Calculated properties

Q: What does DFT (r2SCAN) give for Mn2NiRhN [P4/mmm]?
A: The absolute value of eQV_zz/h at the nickel nucleus is 6.29 MHz, the Ni NQR frequency ν_NQR (highest line) is 3.15 MHz, the Vzz at the Rh nucleus is 3.58 ×10²¹ V/m², the EFG asymmetry parameter η at the Rh site is 0.00, the Vzz at the N nucleus is 2.40 ×10²¹ V/m² and the EFG asymmetry parameter η at the N site is 0.00.

Q: What does r²SCAN+rVV10 give for C11H7ClN4O [P-1]?
A: The absolute value of eQV_zz/h at the chlorine nucleus is 68.5 MHz and the Cl NQR frequency ν_NQR (highest line) is 34.4 MHz.

Task: estimate the r²SCAN+rVV10 result for niobium oxide dibromide [C2].
Answer: absolute value of eQV_zz/h at the oxygen nucleus 1.51 MHz and O NQR frequency ν_NQR (highest line) 0.450 MHz

Task: estimate the DFT (r2SCAN) result for lutetium scandate [Pnma].
Answer: absolute value of eQV_zz/h at the scandium nucleus 12.3 MHz and Sc NQR frequency ν_NQR (highest line) 2.50 MHz

Task: estimate the DFT (r2SCAN) result for BaSr2OsO6(O2) [P2/m].
Answer: absolute value of eQV_zz/h at the strontium nucleus 18.8 MHz and Sr NQR frequency ν_NQR (highest line) 3.06 MHz

Q: What does DFT (r2SCAN) give for Ba2Sr3Zn2 [Cmmm]?
A: The absolute value of eQV_zz/h at the zinc nucleus is 2.14 MHz and the Zn NQR frequency ν_NQR (highest line) is 0.635 MHz.

Task: estimate the DFT (r2SCAN) result for CaMnNb2N4 [Cmcm].
Answer: absolute value of eQV_zz/h at the manganese nucleus 19.5 MHz, Mn NQR frequency ν_NQR (highest line) 5.79 MHz, Vzz at the Nb nucleus -3.82 ×10²¹ V/m², EFG asymmetry parameter η at the Nb site 0.35, absolute value of eQV_zz/h at the niobium nucleus 29.6 MHz and Nb NQR frequency ν_NQR (highest line) 4.88 MHz

Task: estimate the r²SCAN+U result for Ba2Sr6MnTi7O24 [Cmm2].
Answer: absolute value of eQV_zz/h at the manganese nucleus 1.74 MHz and Mn NQR frequency ν_NQR (highest line) 0.484 MHz

Task: estimate the DFT (r2SCAN) result for TiNi2Ru [P4/mmm].
Answer: absolute value of eQV_zz/h at the nickel nucleus 8.37 MHz, Ni NQR frequency ν_NQR (highest line) 4.21 MHz, Vzz at the Ru nucleus -6.02 ×10²¹ V/m², EFG asymmetry parameter η at the Ru site 0.00, absolute value of eQV_zz/h at the ruthenium nucleus 66.9 MHz and Ru NQR frequency ν_NQR (highest line) 20.1 MHz

Q: What does DFT (r2SCAN) give for ordered Ba0.2Sr0.2Ca0.6 [Cmcm]?
A: The absolute value of eQV_zz/h at the strontium nucleus is 16.6 MHz and the Sr NQR frequency ν_NQR (highest line) is 2.74 MHz.

Q: What does r²SCAN+rVV10 give for Ba2Mg2Sb2O [P63/mmc]?
A: The absolute value of eQV_zz/h at the antimony nucleus is 112 MHz, the Sb NQR frequency ν_NQR (highest line) is 33.6 MHz, the Vzz at the O nucleus is 2.08 ×10²¹ V/m², the EFG asymmetry parameter η at the O site is 0.00, the absolute value of eQV_zz/h at the oxygen nucleus is 1.29 MHz and the O NQR frequency ν_NQR (highest line) is 0.387 MHz.

Task: estimate the DFT (r2SCAN) result for Ti4RuIr3 [Fmmm].
Answer: absolute value of eQV_zz/h at the ruthenium nucleus 68.8 MHz and Ru NQR frequency ν_NQR (highest line) 20.3 MHz

Q: What does DFT (r2SCAN) give for SrNi2Si2N [I4/mmm]?
A: The absolute value of eQV_zz/h at the nitrogen nucleus is 0.441 MHz and the N NQR frequency ν_NQR (highest line) is 0.331 MHz.

Q: What does DFT (r2SCAN) give for BaLa2Ta2N6 [I4/mmm]?
A: The absolute value of eQV_zz/h at the lanthanum nucleus is 75.1 MHz, the La NQR frequency ν_NQR (highest line) is 16.1 MHz, the Vzz at the Ta nucleus is 51.1 ×10²¹ V/m², the EFG asymmetry parameter η at the Ta site is 0.00, the absolute value of eQV_zz/h at the tantalum nucleus is 3919 MHz and the Ta NQR frequency ν_NQR (highest line) is 840 MHz.

Task: estimate the r²SCAN+rVV10 result for RbTl2LaCl6 [R3].
Answer: absolute value of eQV_zz/h at the lanthanum nucleus 12.5 MHz and La NQR frequency ν_NQR (highest line) 2.68 MHz

Task: estimate the DFT (r2SCAN) result for K2TiO2Se [C2/c].
Answer: absolute value of eQV_zz/h at the titanium nucleus 36.1 MHz, Ti NQR frequency ν_NQR (highest line) 7.33 MHz, Vzz at the O nucleus 0.93 ×10²¹ V/m², EFG asymmetry parameter η at the O site 0.56, absolute value of eQV_zz/h at the oxygen nucleus 0.576 MHz and O NQR frequency ν_NQR (highest line) 0.164 MHz

Q: What does DFT (r2SCAN) give for Ca2MnIr4Ge3 [P-4m2]?
A: The absolute value of eQV_zz/h at the manganese nucleus is 6.59 MHz and the Mn NQR frequency ν_NQR (highest line) is 1.98 MHz.

Q: What does DFT (r2SCAN) give for MgHf2P3 [P-3m1]?
A: The absolute value of eQV_zz/h at the hafnium nucleus is 162 MHz and the Hf NQR frequency ν_NQR (highest line) is 34.6 MHz.

Task: estimate the DFT (r2SCAN) result for NbNiRhIr [Pmmm].
Answer: absolute value of eQV_zz/h at the nickel nucleus 1.90 MHz, Ni NQR frequency ν_NQR (highest line) 0.994 MHz, Vzz at the Rh nucleus 5.88 ×10²¹ V/m² and EFG asymmetry parameter η at the Rh site 0.35

Task: estimate the DFT (r2SCAN) result for apatite-type Ba2La3Si3O12F.
Answer: absolute value of eQV_zz/h at the lanthanum nucleus 45.4 MHz, La NQR frequency ν_NQR (highest line) 9.33 MHz, Vzz at the Si nucleus 0.91 ×10²¹ V/m², EFG asymmetry parameter η at the Si site 0.91, Vzz at the F nucleus -1.49 ×10²¹ V/m² and EFG asymmetry parameter η at the F site 0.00

Task: estimate the r²SCAN+rVV10 result for Cs2Na2ThSe4 [C2/m].
Answer: absolute value of eQV_zz/h at the sodium nucleus 0.905 MHz, Na NQR frequency ν_NQR (highest line) 0.461 MHz, Vzz at the Th nucleus 18.2 ×10²¹ V/m², EFG asymmetry parameter η at the Th site 0.31, absolute value of eQV_zz/h at the thorium nucleus 1368 MHz and Th NQR frequency ν_NQR (highest line) 403 MHz

Q: What does DFT (r2SCAN) give for Cs2K2IrO6 [C2/m]?
A: The absolute value of eQV_zz/h at the potassium nucleus is 4.15 MHz and the K NQR frequency ν_NQR (highest line) is 2.09 MHz.

Q: What does DFT (r2SCAN) give for Bi3ZrNbO9 [P2_1]?
A: The absolute value of eQV_zz/h at the niobium nucleus is 54.4 MHz and the Nb NQR frequency ν_NQR (highest line) is 8.98 MHz.

Task: estimate the DFT (r2SCAN) result for BaCa4Mg2 [Cmmm].
Answer: absolute value of eQV_zz/h at the magnesium nucleus 4.28 MHz and Mg NQR frequency ν_NQR (highest line) 1.28 MHz

Q: What does r²SCAN+rVV10 give for NbHTeS [R3m]?
A: The absolute value of eQV_zz/h at the sulfur nucleus is 3.62 MHz and the S NQR frequency ν_NQR (highest line) is 1.81 MHz.

Q: What does DFT (r2SCAN) give for Ti3V2P3 [P63/mcm]?
A: The absolute value of eQV_zz/h at the vanadium nucleus is 2.65 MHz, the V NQR frequency ν_NQR (highest line) is 0.568 MHz, the Vzz at the P nucleus is 2.87 ×10²¹ V/m² and the EFG asymmetry parameter η at the P site is 0.23.

Task: estimate the DFT (r2SCAN) result for TiNbGe [P4/nmm].
Answer: absolute value of eQV_zz/h at the niobium nucleus 59.3 MHz, Nb NQR frequency ν_NQR (highest line) 9.88 MHz, Vzz at the Ge nucleus -3.32 ×10²¹ V/m², EFG asymmetry parameter η at the Ge site 0.01, absolute value of eQV_zz/h at the germanium nucleus 15.7 MHz and Ge NQR frequency ν_NQR (highest line) 2.62 MHz

Task: estimate the DFT (r2SCAN) result for BaZn2P2 [P-3m1].
Answer: absolute value of eQV_zz/h at the zinc nucleus 2.30 MHz, Zn NQR frequency ν_NQR (highest line) 0.691 MHz, Vzz at the P nucleus -1.49 ×10²¹ V/m² and EFG asymmetry parameter η at the P site 0.00

Task: estimate the r²SCAN+rVV10 result for LiSH·H2O [C2/m].
Answer: absolute value of eQV_zz/h at the oxygen nucleus 7.11 MHz, O NQR frequency ν_NQR (highest line) 1.91 MHz, Vzz at the S nucleus 16.0 ×10²¹ V/m², EFG asymmetry parameter η at the S site 0.06, absolute value of eQV_zz/h at the sulfur nucleus 26.9 MHz and S NQR frequency ν_NQR (highest line) 13.5 MHz

Q: What does r²SCAN+rVV10 give for C22H28MgN2O10 [P-1]?
A: The absolute value of eQV_zz/h at the magnesium nucleus is 8.76 MHz and the Mg NQR frequency ν_NQR (highest line) is 2.50 MHz.

Task: estimate the DFT (r2SCAN) result for Cs2KPa2O7 [I4/mmm].
Answer: absolute value of eQV_zz/h at the potassium nucleus 0.379 MHz and K NQR frequency ν_NQR (highest line) 0.190 MHz

Q: What does DFT (r2SCAN) give for HfCuZnSn [Pmmm]?
A: The absolute value of eQV_zz/h at the copper nucleus is 13.6 MHz, the Cu NQR frequency ν_NQR (highest line) is 6.95 MHz, the Vzz at the Zn nucleus is 4.78 ×10²¹ V/m², the EFG asymmetry parameter η at the Zn site is 0.62, the absolute value of eQV_zz/h at the zinc nucleus is 14.1 MHz and the Zn NQR frequency ν_NQR (highest line) is 3.97 MHz.